Simulation summary

CaAuCuGe2 (I-4m2) by LDA → unit cell volume 180.9 Å³, number of formula units Z 2
orthorhombic BaZrTe$_3$ (No. 62) by r²SCAN → unit cell volume (20 atoms) 687.4 Å³
orthorhombic ScNi$_4$Pt (No. 65) by GGA-PBEsol → cell volume 158.9 Å³, number of formula units Z 2, volume per atom 13.24 Å³
orthorhombic Ti$_3$N (No. 74) by r²SCAN → unit cell volume 221.9 Å³, number of formula units Z 4
orthorhombic Ti$_5$Nb (No. 65) by GGA-PBEsol → cell volume 200.5 Å³, number of atoms in the cell 12
K2Na2Li2Co2O5 (P42/mnm) by r²SCAN+U → cell volume V 377.3 Å³, number of formula units Z 2, volume per atom 14.51 Å³
TiW2C2 (Immm) by SevenNet-0 (machine-learned potential) → unit cell volume 118.9 Å³, number of atoms in the cell 10, volume per atom 11.89 Å³
rhombohedral AgAuF$_6$ (No. 166) by r²SCAN → volume of the conventional unit cell (hexagonal axes) 315.6 Å³, number of formula units Z 3
tetragonal AlScIn$_2$N$_4$ (No. 119) by PET-OMat-S (machine-learned potential) → volume of the conventional unit cell 186.1 Å³, number of formula units Z 2
orthorhombic LaUS$_3$ (No. 62) by r²SCAN → volume of the unit cell 480.8 Å³, number of atoms in the cell 20, volume per atom 24.04 Å³
B33 HfPt (Cmcm) by MS2 → volume of the conventional unit cell 145.3 Å³, number of atoms in the cell 8
orthorhombic WPt$_2$ (No. 71) by SevenNet-0 (machine-learned potential) → unit-cell volume 93.51 Å³, number of atoms in the cell 6
tetragonal Fe$_3$Pt$_4$Ga (No. 123) by r²SCAN → cell volume 112.9 Å³, number of formula units Z 1
tetragonal bismuth(V) fluoride (BiF$_5$) (No. 140) by r²SCAN+D4 → unit cell volume (Z = 4) 265.4 Å³, volume per atom 11.06 Å³
rhombohedral thallium bismuth disulfide (TlBiS$_2$) (No. 160) by WC → cell volume V (hexagonal axes, 12 atoms) 316.2 Å³
tetragonal Zn$_2$SeTe (No. 122) by PET-OMat-S (machine-learned potential) → unit cell volume 423.5 Å³, number of formula units Z 4